Simulation summary

Compound & Symmetry & Theory & Unit-cell volume [Å³] & Number of atoms in the cell & Volume per atom [Å³] \\
\hline
YNiAl & P-62m & LAK & 168.3 & 9 & 18.70 \\